DFT results

* tetragonal Fe7AlN2 in P4/mmm: DFT (PBEsol) formation energy -0.25 eV/atom